First-principles data

Crystal; Symmetry; Theory; Result
rhombohedral Sc2SeTe2; R-3m; DFT (LDA); volume of the conventional unit cell (hexagonal axes, Z = 3) 379.4 Å³
Li3NiFeO5; C2; DFT-r2SCAN; volume of the conventional unit cell (40 atoms) 333.6 Å³
orthorhombic ordered Sn0.5Ge0.5S; Pmc21; r2SCAN+rVV10; "volume of the conventional unit cell (8 atoms) 181.4 Å³; volume per atom 22.68 Å³"
monoclinic Br2IMnTl; P21/m; r2SCAN+U+rVV10; "volume of the conventional unit cell 335.1 Å³; number of formula units Z 2"